First-principles data

Q: What does r²SCAN give for Zn12InAl6 [R-3m]?
A: The real part ε1 of the complex permittivity for 633 nm light is -40 and the imaginary dielectric function ε2(633 nm) is 27.

Task: estimate the r2SCAN+rVV10 result for antiperovskite Nd3SnN (remark: metallic, and in good metals electrons carry most of the heat).
Answer: Pugh's ductility index (B/G) 1.57, longitudinal sound velocity 4.62 km/s, transverse elastic wave velocity vt 2.71 km/s, Debye-averaged speed of sound 3.00 km/s, Debye characteristic temperature 307 K and theoretical minimum κL 0.66 W m-1 K-1

Q: What does r²SCAN give for α-gallium oxyhydroxide?
A: The bulk modulus B is 141 GPa.

Task: estimate the HSE06 result for K2MnNp2Se6 [C2/m].
Answer: computed smallest direct band-gap energy Eg,dir 1.90 eV

Q: What does r2SCAN+DMFT at 900 K give for PbCdRu2O7 [Imma] (double counting: following, kelvin: 900)?
A: The magnetic-ion share of the DMFT DOS at the gap edge where that share is smaller (0 if gapless or if a wide band sets the gap) is 0.00 %.

Task: estimate the r2SCAN+U result for ZnFeO(PO4) [Cc].
Answer: E_hull 38 meV/atom and ρ 4.17 g/cc

Task: estimate the PBEsol result for Zn2ScPd2 [C2/m].
Answer: mean atomic volume 15 Å³ per atom

Task: estimate the r2SCAN+SOC result for the (001) surface of Pt3Ag2 [I4/mmm] (10.1 Å film).
Answer: density of states N(E) averaged over approximately EF ± 0.2 eV 0.952 states/eV per atom

Task: estimate the r²SCAN result for the alpha-germanium telluride(11-20) surface.
Answer: surface energy 0.3 J/m^2

Q: What does r2SCAN+rVV10 give for SrSn2Te3 [Immm]?
A: The formation energy per atom is -0.8 eV per atom.

Q: What does r²SCAN give for the Nd3SbSe2(010) surface [Immm]?
A: The r2SCAN molecular adsorption energy of NH3 is -0.88 eV.

Task: estimate the r2SCAN+U result for KCu7CdO2(SeO3)2Cl9 [P63/mmc].
Answer: E_hull 5 meV/atom and ρ 3.82 g/cc